With HSE06, we obtain for monoclinic zinc tungsten oxide a calculated least direct gap of 4.43 eV.

Calculations on Na3WO4Br (P4/nmm) with r2SCAN yield a volume of 17.2 Å³/atom.

Calculations on nickel niobium sulfide (NiNb₂S₅) (Cmcm, #63) with r2SCAN+rVV10 yield a density of 4.27 g/cm³, an energy above competing phases of 43 meV/atom, a cohesive energy of 5.27 eV/atom and a states at Fermi level of 0.14 per eV per atom.

With HSE06, we obtain for MnFe2O4 (Imma) a largest atomic moment of 4.12 μB and a magnetisation of 0.77 T. As measured, MnFe2O4 (Fd-3m) has a saturation magnetisation of 0.515 T (298 K). As measured, MnFe2O4 (spinel, Fd-3m) has an ordered moment of 4.6 μB (for Mn, 4.2 K, tetrahedral A-site average, about 81% Mn, rest Fe, neutron diffraction).

With PET-OMat-S (machine-learned potential), we obtain for aluminum vanadium carbide (AlVC₂) (R-3m, #166) a lowest optical phonon at the zone centre (negative if imaginary) of 105.2 cm⁻¹.

With PBEsol, we obtain for silver subfluoride (Ag2F) (P-3m1) a lattice constant a of 2.944 Å, a lattice constant c of 5.730 Å, a density of 9.064 g/cm³ and a mean distance to the nearest neighbour of 2.451 Å. In experiments on it, a = 2.996 Å (anti-CdI2 type) and the density is 8.57 g/cm³.

Calculations on La2Be2O5 (C2/c) with diffusion Monte Carlo on cohesion (with LDA's fixed nodes) yield a cohesive energy by diffusion Monte Carlo of 6.73 eV per atom.

With r2SCAN, we obtain for BrCa₂Sb (I4₁/amd, #141) a density of 3.71 g/cm³ and an energy above competing phases of 4 meV/atom.

Calculations on F₂KNbO₂ (P2₁/m, #11) with r2SCAN+rVV10 yield a formation energy of -3.12 eV/atom.

Calculations on Cl₂FTi (P4₂/mmc, #131) with a test of r2SCAN+U+rVV10's magnetic order (no splitting calculated) yield a mean altermagnetic splitting in HSE06 of 0.000 eV.

Calculations on cesium cadmium gold telluride (CsCd₃AuTe₄) (I-4m2, #119) with r2SCAN+rVV10 yield a net magnetic moment of 0.00 μB/atom.

Calculations on SeTeZn₂ (P-4m2, #115) (biaxially strained by -1.2% in the (001) plane) with PBEsol yield a lattice constant a of 4.096 Å, a lattice constant c of 5.917 Å, a density of 5.643 g/cm³, a mean distance to the nearest neighbour of 2.495 Å, a shortest distance from Se to its first shell of neighbours of 2.463 Å and a longest distance from Se to its first shell of neighbours of 2.463 Å.

Calculations on copper manganese fluoride (CuMnF₄) (C2/m, #12) with r2SCAN+rVV10 yield a formation energy of -2.40 eV/atom.

With r2SCAN, we obtain for magnesium osmium hydride (Mg₂OsH₆) (Fm-3m, #225) a density of 5.55 g/cm³, an energy above competing phases of -122 meV/atom and a cohesive energy of 3.24 eV/atom.

Calculations on cesium rubidium scandium chloride (Cs₂RbScCl₆) (P2₁/c, #14) with r2SCAN+rVV10 yield a density of 3.04 g/cm³ and a cohesive energy of 3.91 eV/atom.

With PET-OMAD-S (machine-learned potential), we obtain for sodium yttrium oxide (R-3m, #166) a bulk modulus of 85 GPa.